First-principles data

We ran r2SCAN+rVV10, against HSE06's band edges on vanadium substituting for antimony in Sb2Se2S (space group No. 166) and found that its E_A − E_V is 0.27 eV and its min(E_T − E_V, E_C − E_T) for the deepest defect level is 0.04 eV.